First-principles data

| Crystal | Symmetry | Theory | Cell volume (Z = 2) [Å³] | Volume per atom [Å³] |
|---|---|---|---|---|
| orthorhombic TaAl | Cmmm, No. 65 | DFT-PBE | 67.32 | 16.83 |